{"formula": "Rb2NaHoF6", "sg": "I4/m", "xc": "r2SCAN", "principal EFG component V_zz at the Rb site [×10²¹ V/m²]": -0.97, "EFG asymmetry parameter η at the Rb site": 0.00, "modulus of the rubidium nuclear quadrupole coupling e²Qq/h [MHz]": 3.14, "highest Rb NQR frequency [MHz]": 1.57, "principal EFG component V_zz at the Na site [×10²¹ V/m²]": 0.046, "EFG asymmetry parameter η at the Na site": 0.00}
{"formula": "Hf2WNi", "sg": "P4/mmm", "xc": "r2SCAN", "principal EFG component V_zz at the Hf site [×10²¹ V/m²]": 8.91, "EFG asymmetry parameter η at the Hf site": 0.00, "modulus of the hafnium nuclear quadrupole coupling e²Qq/h [MHz]": 726, "highest Hf NQR frequency [MHz]": 156, "principal EFG component V_zz at the W site [×10²¹ V/m²]": 21.0, "EFG asymmetry parameter η at the W site": 0.00}
{"formula": "Y3Ru3Al", "sg": "Cmcm", "xc": "r2SCAN", "principal EFG component V_zz at the Al site [×10²¹ V/m²]": 4.23, "EFG asymmetry parameter η at the Al site": 0.59, "modulus of the aluminum nuclear quadrupole coupling e²Qq/h [MHz]": 15.0, "highest Al NQR frequency [MHz]": 4.25}
{"formula": "Ti2Ta4Si3C3", "sg": "C2/c", "xc": "r2SCAN", "principal EFG component V_zz at the Ti site [×10²¹ V/m²]": -0.36, "EFG asymmetry parameter η at the Ti site": 0.54, "modulus of the titanium nuclear quadrupole coupling e²Qq/h [MHz]": 2.15, "highest Ti NQR frequency [MHz]": 0.446}
{"formula": "Li4NaF6", "sg": "Cmcm", "xc": "r2SCAN", "principal EFG component V_zz at the Na site [×10²¹ V/m²]": 0.40, "EFG asymmetry parameter η at the Na site": 0.85, "modulus of the sodium nuclear quadrupole coupling e²Qq/h [MHz]": 1.01, "highest Na NQR frequency [MHz]": 0.564}
{"formula": "MoNaFr2Br6", "sg": "Fm-3m", "xc": "r2SCAN+U+rVV10", "principal EFG component V_zz at the Fr site [×10²¹ V/m²]": 0.011, "EFG asymmetry parameter η at the Fr site": 0.00, "principal EFG component V_zz at the Na site [×10²¹ V/m²]": 0.00, "principal EFG component V_zz at the Mo site [×10²¹ V/m²]": 0.00, "principal EFG component V_zz at the Br site [×10²¹ V/m²]": 24.9, "EFG asymmetry parameter η at the Br site": 0.00}
{"formula": "Ca2C2H", "sg": "C2/c", "xc": "r2SCAN", "principal EFG component V_zz at the Ca site [×10²¹ V/m²]": -2.39, "EFG asymmetry parameter η at the Ca site": 0.72, "modulus of the calcium nuclear quadrupole coupling e²Qq/h [MHz]": 2.36, "highest Ca NQR frequency [MHz]": 0.478, "principal EFG component V_zz at the C site [×10²¹ V/m²]": -6.06, "EFG asymmetry parameter η at the C site": 0.12}
{"formula": "C22H18CoN2O10", "sg": "P-1", "xc": "r2SCAN+rVV10", "principal EFG component V_zz at the N site [×10²¹ V/m²]": -6.80, "EFG asymmetry parameter η at the N site": 0.19, "modulus of the nitrogen nuclear quadrupole coupling e²Qq/h [MHz]": 3.36, "highest N NQR frequency [MHz]": 2.68, "principal EFG component V_zz at the Co site [×10²¹ V/m²]": -16.3, "EFG asymmetry parameter η at the Co site": 0.18}
{"formula": "Zr6BI12", "sg": "R-3", "xc": "r2SCAN+rVV10", "principal EFG component V_zz at the Zr site [×10²¹ V/m²]": 2.48, "EFG asymmetry parameter η at the Zr site": 0.47, "modulus of the zirconium nuclear quadrupole coupling e²Qq/h [MHz]": 10.6, "highest Zr NQR frequency [MHz]": 3.04, "principal EFG component V_zz at the B site [×10²¹ V/m²]": 0.00}
{"formula": "InTiSe2", "sg": "R-3m", "xc": "r2SCAN", "principal EFG component V_zz at the In site [×10²¹ V/m²]": 7.13, "EFG asymmetry parameter η at the In site": 0.00, "modulus of the indium nuclear quadrupole coupling e²Qq/h [MHz]": 133, "highest In NQR frequency [MHz]": 22.2, "principal EFG component V_zz at the Ti site [×10²¹ V/m²]": -2.38, "EFG asymmetry parameter η at the Ti site": 0.00}
{"formula": "Ni4Sr2GeP3", "sg": "P4mm", "xc": "r2SCAN", "principal EFG component V_zz at the Ge site [×10²¹ V/m²]": 10.2, "EFG asymmetry parameter η at the Ge site": 0.00, "modulus of the germanium nuclear quadrupole coupling e²Qq/h [MHz]": 48.3, "highest Ge NQR frequency [MHz]": 8.05}
{"formula": "caesium manganese bromide", "sg": "P6_3/mmc", "xc": "r2SCAN+U+rVV10", "principal EFG component V_zz at the Cs site [×10²¹ V/m²]": 2.80, "EFG asymmetry parameter η at the Cs site": 0.00, "modulus of the cesium nuclear quadrupole coupling e²Qq/h [MHz]": 0.232, "highest Cs NQR frequency [MHz]": 0.050, "principal EFG component V_zz at the Mn site [×10²¹ V/m²]": -0.27, "EFG asymmetry parameter η at the Mn site": 0.02}